Calculated properties

Ca<sub>2</sub>H<sub>3</sub>Br [No. 164] was studied in LDA, where its volume of the unit cell equals 82.87 Å³ and its number of atoms in the cell equals 6. Within r²SCAN, V<sub>2</sub>MoPb [No. 40] is found to have a volume of the unit cell of 257.5 Å³ and a number of atoms in the cell of 16. Within SevenNet-l3i5 (machine-learned potential), SbPO<sub>5</sub> [No. 15] is found to have a volume of the unit cell (28 atoms) of 361.2 Å³. Ba<sub>2</sub>NbO<sub>4</sub> [No. 139] was studied in PBEsol, where its volume of the unit cell (Z = 2) equals 219.7 Å³ and its volume per atom equals 15.69 Å³. Within LDA, In2O [Pn-3m] is found to have a volume of the unit cell (6 atoms) of 126.1 Å³. Within r2SCAN+rVV10, Ba<sub>7</sub>O<sub>4</sub>I<sub>6</sub> [No. 2] is found to have a volume of the unit cell of 619.5 Å³ and a number of atoms in the cell of 17. Within PET-OMAD-S (machine-learned potential), NbIn [Pm-3m] is found to have a volume of the unit cell of 38.28 Å³, a number of atoms in the cell of 2 and a volume per atom of 19.14 Å³. BaSrPdAg [No. 38] was studied in r²SCAN, where its volume of the unit cell (Z = 2) equals 250.2 Å³. Sr<sub>16</sub>Y<sub>7</sub>Bi<sub>8</sub>SnO<sub>48</sub> [No. 2] was studied in r2SCANh, where its volume of the unit cell equals 1174 Å³ and its number of atoms in the cell equals 80. Within PBEsol, O1-lithium titanium disulfide is found to have a volume of the unit cell of 61.42 Å³ and a number of atoms in the cell of 4. SnCl<sub>3</sub>Br [No. 31] was studied in rev-vdW-DF2, where its volume of the unit cell (10 atoms) equals 324.6 Å³. ordered Ga<sub>0.5</sub>Al<sub>0.5</sub>N [No. 160] was studied in PBEsol, where its volume of the unit cell (hexagonal axes, 12 atoms) equals 131.1 Å³ and its volume per atom equals 10.93 Å³. Within PET-MAD-S 1.6 (machine-learned potential), GaB<sub>3</sub>N<sub>2</sub>P<sub>2</sub> [No. 38] is found to have a volume of the unit cell of 166.6 Å³ and a number of atoms in the cell of 16. Within PET-OMAD-S (machine-learned potential), Tl<sub>2</sub>CdGeSe<sub>4</sub> [No. 121] is found to have a volume of the unit cell of 420.5 Å³ and a number of formula units Z of 2. Within rev-vdW-DF2, AuSi<sub>2</sub> [No. 61] is found to have a volume of the unit cell of 214.1 Å³ and a number of formula units Z of 4. zircon-type europium phosphate was studied in r²SCAN, where its volume of the unit cell (24 atoms) equals 303.8 Å³ and its volume per atom equals 12.66 Å³.